First-principles data

CoPt₂Ti (I4/mmm, tetragonal) was studied in r²SCAN, where its N(E_F) with SOC equals 0.46 per eV per atom and its spin-orbit-corrected cohesive energy E_coh equals 5.64 eV atom⁻¹.
C₂₃H₃₀O₉ (P1, triclinic) was studied in r2SCAN+rVV10, where its C11 equals 22.3 GPa, its C12 equals 8.1 GPa, its C13 equals 6.0 GPa, its C22 equals 15.7 GPa, its C23 equals 7.2 GPa and its C33 equals 15.1 GPa.
Within r²SCAN, Al₉RhSr (P6₃/mmc, hexagonal) is found to have a worst-axis resistivity scaling figure of merit ρ_0 × λ of 19.5 ×10⁻¹⁶ Ω m².
Ge₃Ti₂Zr₃ (P6₃/mcm, hexagonal) was studied in r²SCAN, where its Fermi-level density of states equals 0.46 per eV per atom.
A tellurium-on-sulfur substitution (Te_S) in SSeTlY (P6₃mc, hexagonal) (1 in 8) was studied in HSE06, where its calculated max. energy gap near E_F equals 1.923 eV and its calculated electronic gap between occupied and empty levels equals 1.923 eV.
Within r²SCAN, InLa₂Sn₉ (P4/mmm, tetragonal) is found to have a colour parameter L* of 90, an a* value of 0.00, a colour coordinate b* of 3 and a CIELAB chroma C* of 3.
Within r²SCAN, amorphous Fe₄₄P₂₅Co₁₇Si₁₄ alloy (remark: a learned potential made the glass) is found to have a ρ of 6.60 g/cc.
Within r²SCAN, Au₃Sb₄Sc₃ (I4̄3d, cubic) is found to have a mean atomic volume of 22.4 Å³/atom.